Computed values

Within r2SCAN, Ga2CuNi [I-4m2, tetragonal] is found to have a conventional cell volume (8 atoms) of 100.4 Å³. InRh2Pu2 [P4/mbm, tetragonal] was studied in PET-OMat-S (machine-learned potential), where its unit cell volume equals 210.7 Å³ and its number of atoms in the cell equals 10. Within r2SCAN, CdLa2As2P2 [P2_1, monoclinic] is found to have a cell volume V of 350.6 Å³, a number of formula units Z of 2 and a volume per atom of 25.04 Å³. IrCrTa2 [P4/mmm, tetragonal] was studied in LDA, where its unit cell volume equals 59.37 Å³ and its number of atoms in the cell equals 4. monazite europium orthophosphate was studied in HSE06, where its volume of the unit cell (Z = 4) equals 284.6 Å³. Within r2SCAN, AgBaF5 [P-1, triclinic] is found to have a unit-cell volume (14 atoms) of 220.2 Å³. TiAgPt2 [P4/mmm] was studied in PBE, where its unit cell volume equals 63.79 Å³ and its number of formula units Z equals 1. Within r2SCAN, Rb2Pb2Si2O7 [P-3m1] is found to have a volume of the conventional unit cell of 223.9 Å³ and a number of formula units Z of 1. rubidium bisulfide [P2_1/m, monoclinic] was studied in PBEsol, where its conventional cell volume equals 153.0 Å³ and its number of formula units Z equals 2. Within PBE, PbSi3Ge4 [Pm] is found to have a volume of the unit cell of 195.9 Å³ and a number of atoms in the cell of 8. Within PBEsol, GaVTiN [P6_3mc, hexagonal] is found to have a unit cell volume of 95.84 Å³, a number of formula units Z of 2 and a volume per atom of 11.98 Å³. Within r2SCAN+rVV10, Al2PtNi [I-4m2, tetragonal] is found to have a cell volume (Z = 2) of 104.9 Å³. Within MACE-MPA-0 (machine-learned potential), MoMgN2 [P6_3/mmc, hexagonal] is found to have a volume of the unit cell (8 atoms) of 81.11 Å³. Within LDA, ZnGe2SnO5 [P3m1] (remark: doubtful: it relaxed to a cell whose proportions differ from the given one's by over 8%) is found to have a volume of the conventional unit cell (Z = 1) of 120.9 Å³ and a volume per atom of 13.43 Å³. pre-perovskite PbTiO3 [I4/m] was studied in r2SCAN, where its unit cell volume equals 589.4 Å³ and its number of formula units Z equals 8. Within PET-MAD-S 1.6 (machine-learned potential), Ag2CaLi2As2 [R-3m, rhombohedral] is found to have a unit cell volume (hexagonal axes, 21 atoms) of 394.7 Å³. CaFe2Ge2 [C2/m] was studied in r2SCAN, where its cell volume V equals 171.5 Å³ and its number of atoms in the cell equals 10. Within PBEsol, RuTi [R-3m] is found to have a volume of the conventional unit cell (hexagonal axes) of 84.62 Å³ and a number of atoms in the cell of 6. MoSSe [P3m1, trigonal] was studied in optB88-vdW, where its unit cell volume equals 235.7 Å³ and its number of formula units Z equals 4. Cs2CdFeC6N6 [Fm-3m, cubic] was studied in r2SCAN, where its unit cell volume (64 atoms) equals 1229 Å³. Y4PAsBiSb [P2/m, monoclinic] was studied in MACE-MPA-0 (machine-learned potential), where its volume of the unit cell equals 216.5 Å³, its number of formula units Z equals 1 and its volume per atom equals 27.06 Å³. Within PBEsol, tetragonal AgCsCl2 is found to have a volume of the unit cell of 240.3 Å³ and a number of atoms in the cell of 8. Within PBEsol, Zn5CdO6 [R32] is found to have a conventional cell volume (hexagonal axes) of 429.6 Å³, a number of formula units Z of 3 and a volume per atom of 11.93 Å³. Cd3Pt2PdCa3 [P-62m, hexagonal] was studied in r2SCAN, where its volume of the unit cell equals 198.1 Å³ and its number of atoms in the cell equals 9.